DFT results

ScFe2Pd9 [#123] by r²SCAN (remark: metallic, and in good metals electrons carry most of the heat) → bulk modulus divided by modulus of rigidity 2.62, longitudinal wave velocity 5.06 km/s, sound velocity v_T (shear mode) 2.55 km/s, average speed of sound 2.86 km/s, Θ_D 346 K, minimum lattice contribution to the thermal conductivity 0.94 W/(m·K)
perovskite lanthanum rhodium oxide by r²SCAN → Fröhlich coupling constant α for electrons 1.83, electron polaron binding energy E_p 79 meV, electron effective mass including polaronic renormalisation 3.2 m0, Fröhlich coupling constant α for holes 1.44, polaron binding energy E_p (holes) 62 meV, hole-polaron mass m_pol 2.5 m0